DFT results

Lu2ZrSb2 (space group Pnma) by r²SCAN+rVV10 => spin polarisation of the current, negative for the minority spin 0.0 %, root-mean-square Fermi velocity 2.80 10⁵ m/s, lowest plasma frequency of any direction 2.02 eV, resistivity times mean free path 26.8 10⁻¹⁶ Ω m², resistivity times mean free path, along the best axis 19.5 10⁻¹⁶ Ω m², resistivity times mean free path, along the worst axis 33.1 10⁻¹⁶ Ω m²
Hg2AuGaO4 (space group P2/m) by DFT-r2SCAN => spin polarisation of the current, negative for the minority spin 0.0 %
LiAu2Al (space group Fm-3m) by DFT-r2SCAN => spin polarisation of the current, negative for the minority spin 0.0 %, lowest plasma frequency of any direction 8.77 eV, highest plasma frequency of any direction 8.77 eV, resistivity times mean free path 8.9 10⁻¹⁶ Ω m², resistivity times mean free path, along the best axis 8.9 10⁻¹⁶ Ω m², resistivity times mean free path, along the worst axis 8.9 10⁻¹⁶ Ω m²
Y8Ge5C2 (space group I-4) by DFT-r2SCAN => spin polarisation of the current, negative for the minority spin 0.0 %, lowest plasma frequency of any direction 1.69 eV, highest plasma frequency of any direction 1.94 eV, resistivity times mean free path 37.8 10⁻¹⁶ Ω m², resistivity times mean free path, along the best axis 31.4 10⁻¹⁶ Ω m², resistivity times mean free path, along the worst axis 42.1 10⁻¹⁶ Ω m²
Hf3Mo3SiAs2 (space group P-62m) by DFT-r2SCAN => spin polarisation of the current, negative for the minority spin 0.0 %, lowest plasma frequency of any direction 1.86 eV, highest plasma frequency of any direction 3.53 eV, resistivity times mean free path 22.9 10⁻¹⁶ Ω m², resistivity times mean free path, along the best axis 11.7 10⁻¹⁶ Ω m², resistivity times mean free path, along the worst axis 43.4 10⁻¹⁶ Ω m²
Ho2CuSb4 (space group Amm2) by r²SCAN+rVV10 => spin polarisation of the current, negative for the minority spin 0.0 %, root-mean-square Fermi velocity 5.81 10⁵ m/s, lowest plasma frequency of any direction 3.05 eV, resistivity times mean free path 19.5 10⁻¹⁶ Ω m², resistivity times mean free path, along the best axis 16.0 10⁻¹⁶ Ω m², resistivity times mean free path, along the worst axis 27.3 10⁻¹⁶ Ω m²
D022 NbPd3 by DFT-r2SCAN => spin polarisation of the current, negative for the minority spin 0.0 %, lowest plasma frequency of any direction 3.61 eV, highest plasma frequency of any direction 4.93 eV, resistivity times mean free path 13.4 10⁻¹⁶ Ω m², resistivity times mean free path, along the best axis 11.5 10⁻¹⁶ Ω m², resistivity times mean free path, along the worst axis 19.6 10⁻¹⁶ Ω m²
AgIr2S4 (space group Fd-3m) by DFT-r2SCAN => spin polarisation of the current, negative for the minority spin 0.0 %
HoMo6Se8 (space group R-3) by r²SCAN+rVV10 => spin polarisation of the current, negative for the minority spin 0.0 %, root-mean-square Fermi velocity 1.67 10⁵ m/s, lowest plasma frequency of any direction 0.91 eV, resistivity times mean free path 50.0 10⁻¹⁶ Ω m², resistivity times mean free path, along the best axis 24.7 10⁻¹⁶ Ω m², resistivity times mean free path, along the worst axis 102.3 10⁻¹⁶ Ω m²
Fe2GaAl (space group I4/mmm) by DFT-r2SCAN => spin polarisation of the current, negative for the minority spin 0.0 %, lowest plasma frequency of any direction 2.99 eV, highest plasma frequency of any direction 3.17 eV, resistivity times mean free path 24.9 10⁻¹⁶ Ω m², resistivity times mean free path, along the best axis 22.7 10⁻¹⁶ Ω m², resistivity times mean free path, along the worst axis 31.2 10⁻¹⁶ Ω m²
Ba3Ge3H2 (space group C2/m) by r²SCAN+rVV10 => spin polarisation of the current, negative for the minority spin 0.0 %, root-mean-square Fermi velocity 4.69 10⁵ m/s, lowest plasma frequency of any direction 0.17 eV, resistivity times mean free path 93.0 10⁻¹⁶ Ω m², resistivity times mean free path, along the best axis 31.5 10⁻¹⁶ Ω m², highest plasma frequency 2.71 eV
Y3P (space group Pnma) by DFT-r2SCAN => spin polarisation of the current, negative for the minority spin 0.0 %, lowest plasma frequency of any direction 1.07 eV, highest plasma frequency of any direction 1.29 eV, resistivity times mean free path 64.3 10⁻¹⁶ Ω m², resistivity times mean free path, along the best axis 52.0 10⁻¹⁶ Ω m², resistivity times mean free path, along the worst axis 77.4 10⁻¹⁶ Ω m²